DFT results

Q: What does r2SCAN give for Li2TlHgF8 (I-4m2, #119)?
A: The conduction-band effective mass is 13.00 m₀.

Task: estimate the r2SCAN+U result for LiInMo3O8 (P3m1).
Answer: average Li Bader charge 0.89 e, average In Bader charge 2.05 e, average Mo Bader charge 2.17 e and average O Bader charge -1.18 e